Crystal  Symmetry  System  Theory  Result
TiVAs  Pnma  -  r²SCAN  mean Ti Bader volume 11.0 Å3; mean V Bader volume 12.2 Å3; mean As Bader volume 20.9 Å3
ZnSnGePAs  P1  biaxially strained by -1% in the (001) plane  HSE06  theoretical VBM–CBM gap 0.34 eV
V2BC  Amm2  -  N12  volume 8.4 A^3/atom
Mg₃In₂Sn  P4/mmm  -  r²SCAN  11 component of the elastic stiffness tensor in Voigt notation 78.4 GPa; 12 component of the elastic stiffness tensor in Voigt notation 35.2 GPa; 13 component of the elastic stiffness tensor in Voigt notation 30.4 GPa; 33 component of the elastic stiffness tensor in Voigt notation 87.5 GPa; 44 component of the elastic stiffness tensor in Voigt notation 14.2 GPa; 66 component of the elastic stiffness tensor in Voigt notation 17.7 GPa
NbVCu₂Ge₄  P4mm  -  r²SCAN  Ge 4s electron count per atom (filled states) 1.4; EF-referenced center of mass of the occupied Ge 4s partial DOS -9.47 eV; Ge 4p electron count per atom (filled states) 2.9; EF-referenced center of mass of the occupied Ge 4p partial DOS -4.20 eV
delafossite LuAgO2  R-3m  -  r²SCAN  distance to the convex hull 0.0 meV atom⁻¹; cohesive energy 5.69 eV atom⁻¹; theoretical density 8.38 g/cm^3
InSiP  R3m  -  PET-MAD-S 1.6 (machine-learned potential)  E_form -0.19 eV atom⁻¹
AgInTe2  I-42d  electrons  HSE06 with spin–orbit coupling  max. power factor/τ (T = 300 K) 1.1 ×10¹⁰ W/(m K² s); max. power factor/τ (T = 600 K) 2.9 ×10¹⁰ W/(m K² s); max. power factor/τ (T = 900 K) 7.0 ×10¹⁰ W/(m K² s)